First-principles data

| crystal | symmetry | system | method | remark | result |
|---|---|---|---|---|---|
| Ca3Mg2Al9 | Immm | - | r²SCAN | - | ρλ product along the least favorable axis 22.4 ×10⁻¹⁶ Ω m² |
| Rb2GeO2S | P-1 | - | r2SCAN shifted to the HSE06 gap | - | refractive index at 589 nm in a direction 29° from the a axis 1.71; principal refractive index at 589 nm (axis nearly normal to the ab plane) 1.75; RI at 589 nm (vibration direction 48° from b) 1.87 |
| Zr6AlN | R-3 | - | r²SCAN | - | main component Vzz of the EFG tensor at Zr -6.43 ×10²¹ V/m²; zirconium electric field gradient (EFG) asymmetry parameter 0.36; size of the Zr NMR quadrupolar coupling CQ 27.4 MHz; Zr NQR frequency ν_NQR (highest line) 8.02 MHz; main component Vzz of the EFG tensor at Al 0.82 ×10²¹ V/m²; aluminum electric field gradient (EFG) asymmetry parameter 0.00 |
| ZrNiRhIr | Pmmm | - | r²SCAN | - | G-modulus 112 GPa; modulus of elasticity in tension 287 GPa; lateral contraction ratio ν 0.29; mass per unit volume 12.6 g/cm³; bulk modulus B 223 GPa; elastic anisotropy (universal index) 0.43 |
| ordered CuTe0.5S0.5 | P-4m2 | - | r²SCAN | - | wavelength of the dip in reflectivity 400 nm; reflectivity at the dip 8 % |
| ordered Hf0.5Zr0.5RhSb | R3m | - | r²SCAN | - | size of the Zr NMR quadrupolar coupling CQ 0.706 MHz; Zr NQR frequency ν_NQR (highest line) 0.212 MHz |
| ordered Si0.5Sn0.5 | P63mc | (0001) biaxial strain, ε = -2% | r²SCAN | - | frequency of the lowest Γ-point optical mode (negative values denote imaginary frequencies) 30.12 1/cm |
| BaBi2O6 | P-31m | self-trapped hole | r²SCAN | - | E_trap 0.67 eV; Et − Ev 2.07 eV; distortion energy E_dist 1.40 eV |
| Sc2ZrAg3 | P4/mmm | - | r²SCAN | - | heat of formation -0.17 eV per atom |
| ReBrCl3 | C2/m | - | r2SCAN+rVV10 shifted to the HSE06 gap | - | calculated absorption onset relative to the band gap 0.20 eV; energy at which direct absorption first reaches 10 per micrometre 2.60 eV; absorption coefficient at 589 nm from direct transitions 0.00 per μm; maximum theoretical PV efficiency for a 0.5-micrometer-thick absorber (direct absorption only) 12.6 % |
| LaCuSnSe3 | P21/m | - | r2SCAN+rVV10 | - | density of states effective mass for electrons 1.2 mₑ; NC (300 K) 3.1e+19 cm⁻³; energy separation between the two lowest conduction bands 0.28 eV; mh* 0.86 mₑ; effective hole mass for density of states calculations 1.3 mₑ; effective valence band density of states (300 K) 3.5e+19 cm⁻³ |
| S-doped Y3Si5(0001)/Si(111) interface (S on Si site) | - | 1.3 x 10^14 cm^-2 | HSE | a lone dopant may differ; an idealized interface; the same calculation in r2SCAN failed its lab check | electron Schottky barrier height 0.16 eV; Schottky barrier height for holes 0.99 eV |